DFT results

With PET-OMat (a learned potential that was trained on PBE), at its own relaxed structure and not DFT's, we obtain for rutile MgF2 a conventional cell volume (6 atoms) of 68.16 Å³. With BLYP, we obtain for orthorhombic K3Cu3Th2S7 (#63) a unit cell volume (Z = 4) of 1548 Å³. Calculations on orthorhombic YAlO3 with DFT (r2SCAN) yield a volume of the conventional unit cell (20 atoms) of 203.4 Å³ and a volume per atom of 10.17 Å³. With optB88-vdW, we obtain for orthorhombic Ca3BrCl5 (#38) a conventional cell volume of 437.1 Å³ and a number of atoms in the cell of 18. Calculations on orthorhombic GeS (#63) with rVV10 yield a volume of the conventional unit cell (Z = 4) of 198.4 Å³. Calculations on tetragonal AgInMo2O8 (#82) with MACE-MPA-0 (machine-learned potential) yield a unit cell volume (Z = 2) of 311.3 Å³. Calculations on tetragonal Ba2ZrPbO6 (#123) with DFT (r2SCAN) yield a unit cell volume of 152.7 Å³ and a number of formula units Z of 1. Calculations on LiMgPdSn-type VFeCoAl with DFT (r2SCAN) yield a unit cell volume of 188.3 Å³, a number of atoms in the cell of 16 and a volume per atom of 11.77 Å³. With PBEsol+D3(BJ), we obtain for trigonal La3N2S (#164) a volume of the conventional unit cell (Z = 1) of 116.9 Å³ and a volume per atom of 19.48 Å³. With rVV10, we obtain for triclinic C6Al2Cl10N2Se4 (#2) a unit cell volume of 552.1 Å³ and a number of atoms in the cell of 24. With DFT (PBEsol), we obtain for orthorhombic Ba4Mg2In2Si3Ge (#42) a unit cell volume of 1429 Å³ and a number of formula units Z of 4. Calculations on cubic Mn2FeIr (#225) with DFT (r2SCAN) yield a cell volume of 209.1 Å³, a number of formula units Z of 4 and a volume per atom of 13.07 Å³. With DFT (r2SCAN), we obtain for orthorhombic Co3Ga (#59) a volume of the unit cell of 90.88 Å³ and a number of atoms in the cell of 8. Calculations on monoclinic Sr2LiAg3Al2Se8 (#3) with DFT (PBEsol) yield a unit cell volume of 379.9 Å³, a number of atoms in the cell of 16 and a volume per atom of 23.74 Å³. With DFT (r2SCAN), we obtain for Sc3SnN (Pm-3m) a unit cell volume (Z = 1) of 87.80 Å³. Calculations on cubic SbOCl3 (#217) with r²SCAN+D4 yield a cell volume of 938.8 Å³ and a number of atoms in the cell of 40. With DFT (r2SCAN), we obtain for rhombohedral K8Pd6Se13 (#166) a conventional cell volume (hexagonal axes) of 2232 Å³ and a number of formula units Z of 3. Calculations on tetragonal K2MgH2F2 (#139) with DFT (r2SCAN) yield a unit cell volume (Z = 2) of 203.8 Å³. Calculations on Rb(O2)4 (C2/m) with r²SCAN+rVV10 yield a unit-cell volume of 270.9 Å³ and a number of formula units Z of 2. Calculations on monoclinic SiGeO4 (#4) with DFT (PBE) yield a unit cell volume of 189.5 Å³, a number of atoms in the cell of 12 and a volume per atom of 15.79 Å³. Calculations on trigonal Zn3N2 (#164) with DFT (PBEsol) yield a cell volume V (Z = 1) of 53.83 Å³ and a volume per atom of 10.77 Å³. Calculations on Pt2NiIrAl6 (P3m1) with MACE-MPA-0 (machine-learned potential) yield a unit-cell volume (10 atoms) of 156.7 Å³. Calculations on rhombohedral Pb2Hf7O16 (#148) with DFT (r2SCAN) yield a cell volume V (hexagonal axes, 75 atoms) of 939.3 Å³. With DFT (r2SCAN), we obtain for cubic Ti4CuTe8 (#216) a unit cell volume of 1416 Å³ and a number of formula units Z of 4. With DFT (r2SCAN), we obtain for Pd2AuZn (P4/mmm) a unit cell volume (4 atoms) of 60.24 Å³. With PET-OMat-S (machine-learned potential), we obtain for orthorhombic Nb6Mo2WPt3 (#71) a cell volume of 408.9 Å³ and a number of atoms in the cell of 24. Calculations on monoclinic NaTi2VSe4 (#12) with DFT (r2SCAN) yield a volume of the unit cell of 313.8 Å³ and a number of atoms in the cell of 16. Calculations on α-LiAlO2 (R-3m) with DFT (PBEsol) yield a unit cell volume (hexagonal axes) of 97.96 Å³ and a number of formula units Z of 3. With PET-OMat-S (machine-learned potential), we obtain for rhombohedral BaSrPdAl (#160) a conventional cell volume (hexagonal axes, 12 atoms) of 445.9 Å³. Calculations on tetragonal CaGd2Al2O7 (#139) with DFT (r2SCAN) yield a conventional cell volume (24 atoms) of 264.7 Å³. Calculations on rhombohedral LiAuCl2 (#166) with hybrid DFT (HSE06) yield a unit cell volume (hexagonal axes, Z = 3) of 270.3 Å³. With DFT (r2SCAN), we obtain for monoclinic Hf15Pb6C10 (#12) a volume of the unit cell of 1038 Å³ and a number of atoms in the cell of 62.